Computed values

PET-OMat-S (machine-learned potential) gives Y₂Ni₂In in Immm a formation enthalpy of -0.5 eV per atom.